Task: estimate the GAM result for Ca4MgTe5 (space group R-3m).
Answer: unit cell volume (hexagonal axes) 990.2 Å³ and number of formula units Z 3

Task: estimate the r2SCAN+rVV10 result for PbBrI (space group P21/m).
Answer: unit cell volume 237.0 Å³ and number of atoms in the cell 6

Task: estimate the SevenNet-0 (machine-learned potential) result for NiO (space group R-3m).
Answer: unit cell volume (hexagonal axes, 6 atoms) 56.47 Å³

Task: estimate the DFT (LDA) result for calcium titanate (space group P4/mbm).
Answer: unit cell volume 108.0 Å³, number of formula units Z 2 and volume per atom 10.80 Å³

Q: What does r2SCAN+rVV10 give for Pd3In2Bi2 (space group R-3m)?
A: The unit cell volume (hexagonal axes, 21 atoms) is 453.2 Å³.

Task: estimate the mBEEF result for Zn2Pd6B (space group Fm-3m).
Answer: unit cell volume (36 atoms) 500.8 Å³

Task: estimate the PBEsol+D3(BJ) result for B1 zinc oxide.
Answer: unit cell volume (Z = 4) 76.06 Å³

Task: estimate the r2SCAN+rVV10 result for Mn4Fe3Sb3 (space group P-3m1).
Answer: unit cell volume (Z = 8) 1407 Å³

Task: estimate the DFT-PBEsol result for PtRu2 (space group P-3m1).
Answer: unit cell volume 41.81 Å³, number of atoms in the cell 3 and volume per atom 13.94 Å³

Task: estimate the PET-MAD-S 1.6 (machine-learned potential) result for Mg2Au4AgAl (space group R-3m).
Answer: unit cell volume (hexagonal axes) 411.5 Å³ and number of atoms in the cell 24

Q: What does r2SCAN+U give for CoRhTeO6 (space group P-31c)?
A: The unit cell volume (18 atoms) is 198.7 Å³ and the volume per atom is 11.04 Å³.

Task: estimate the MACE-MPA-0 (machine-learned potential) result for TiPd4Ni3Ge4 (space group P-42m).
Answer: unit cell volume 174.5 Å³ and number of formula units Z 1

Task: estimate the SCAN result for Al5InP2As4 (space group P3m1).
Answer: unit cell volume 273.6 Å³ and number of atoms in the cell 12

Task: estimate the DFT-PBE result for Li7AgAuN3 (space group R3m).
Answer: unit cell volume (hexagonal axes) 424.5 Å³ and number of formula units Z 3

Q: What does DFT-r2SCAN give for VCo2IrH (space group P42/mmc)?
A: The unit cell volume is 100.8 Å³, the number of atoms in the cell is 10 and the volume per atom is 10.08 Å³.

Q: What does GFN1-xTB (tight binding) give for anti-CdI2-type Ti2O (space group P-3m1)?
A: The unit cell volume (Z = 1) is 37.58 Å³.

Task: estimate the DFT-PBE result for InGaS2 (space group I222).
Answer: unit cell volume 385.4 Å³, number of formula units Z 4 and volume per atom 24.09 Å³

Task: estimate the DFT-r2SCAN result for CdZnSi2As4 (space group I-4).
Answer: unit cell volume 362.7 Å³ and number of formula units Z 2

Q: What does DFT-HSE06 give for MgCd3S4 (space group P-43m)?
A: The unit cell volume is 198.0 Å³ and the number of formula units Z is 1.

Task: estimate the HSEsol result for PbBrF (space group P4/nmm).
Answer: unit cell volume (6 atoms) 129.5 Å³

Q: What does DFT-PBE give for SrCu2Sb2 (space group P4/nmm)?
A: The unit cell volume is 229.7 Å³, the number of formula units Z is 2 and the volume per atom is 22.97 Å³.

Q: What does DFT-PBEsol give for ordered Sn0.1Ge0.2Si0.7 (space group R3m)?
A: The unit cell volume (hexagonal axes, 30 atoms) is 654.2 Å³.

Q: What does DFT-HSE06 give for Ta2GaC (space group R3m)?
A: The unit cell volume (hexagonal axes, Z = 3) is 169.4 Å³.

Q: What does MACE-MPA-0+D3(BJ) (machine-learned potential) give for Pb3O4 (space group Pbam)?
A: The unit cell volume is 240.1 Å³ and the number of formula units Z is 2.

Q: What does r2SCANh give for Cu8Ga7OsO16 (space group P1)?
A: The unit cell volume (32 atoms) is 372.2 Å³.

Q: What does DFT-PBEsol give for NaBiSe2 (space group R-3m)?
A: The unit cell volume (hexagonal axes) is 316.9 Å³ and the number of formula units Z is 3.

Q: What does DFT (LDA) give for CdInPTe (space group R3m)?
A: The unit cell volume (hexagonal axes) is 341.6 Å³, the number of atoms in the cell is 12 and the volume per atom is 28.47 Å³.

Task: estimate the DFT-PBEsol result for GaAl2P3 (space group Imm2).
Answer: unit cell volume 243.9 Å³, number of atoms in the cell 12 and volume per atom 20.33 Å³

Task: estimate the DFT-r2SCAN result for MgLaPt2Al2 (space group P-3m1).
Answer: unit cell volume (Z = 1) 118.6 Å³ and volume per atom 19.77 Å³

Task: estimate the DFT (LDA) result for ordered ZrSSe0.5Te0.5 (space group P3m1).
Answer: unit cell volume 140.7 Å³ and number of atoms in the cell 6

Task: estimate the SevenNet-l3i5 (machine-learned potential) result for Sn2GeSiO6 (space group R3).
Answer: unit cell volume (hexagonal axes) 447.2 Å³ and number of formula units Z 3

Task: estimate the DFT-PBEsol result for FeCo2In4 (space group I4/mmm) (remark: doubtful).
Answer: unit cell volume 232.9 Å³, number of formula units Z 2 and volume per atom 16.64 Å³